Fe1 P1 Se1 [P2$_1$/c] by r2SCAN => cell volume (Z = 4) 173.3 Å³
Ge5 Sn1 [Cm] by r2SCAN => cell volume (12 atoms) 298.3 Å³
hcp Mg by r2SCAN => cell volume (2 atoms) 44.84 Å³
Cd1 O6 Si2 Zn1 [R3] by r2SCAN => unit-cell volume (hexagonal axes) 294.2 Å³, number of formula units Z 3
LiAlSn2O6 [Pmm2] by PBE => unit-cell volume 126.2 Å³, number of formula units Z 1
As1 La2 Ni2 P1 [P$\bar{6}$m2] by PBEsol => volume of the conventional unit cell 115.3 Å³, number of atoms in the cell 6, volume per atom 19.21 Å³
Ag4 Ca1 P2 [Cmmm] by PET-MAD-S 1.6 (machine-learned potential) => unit cell volume 258.8 Å³, number of atoms in the cell 14
In1 S1 Sb1 Se2 [P3m1] by LDA => volume of the conventional unit cell (Z = 1) 120.6 Å³
In1 N8 Sc1 Y6 [P2/m] by HSE06 => unit cell volume (16 atoms) 221.5 Å³, volume per atom 13.84 Å³
S1 Se2 Zn3 [Immm] by PET-OMat-S (machine-learned potential) => cell volume V (Z = 2) 222.2 Å³, volume per atom 18.52 Å³
N4 Nb3 V1 [P$\bar{6}$m2] by PET-OMat-S (machine-learned potential) => unit-cell volume 83.13 Å³, number of formula units Z 1
Al1 Pb3 [Pm$\bar{3}$m] by LAK => cell volume 124.6 Å³, number of atoms in the cell 4, volume per atom 31.14 Å³
Ge1 O4 Si1 [Cmmm] by r2SCAN+rVV10 => cell volume 102.0 Å³, number of formula units Z 2
Ca1 O6 Pb1 S1 [P312] by LDA => volume of the unit cell (Z = 1) 106.9 Å³, volume per atom 11.88 Å³
Ga2 Ru1 [I4/mmm] by PBEsol => unit cell volume (6 atoms) 83.14 Å³
Cd1 Cl5 Fe1 Tl1 [C2/c] by r2SCAN+U+rVV10 => volume of the unit cell (32 atoms) 866.6 Å³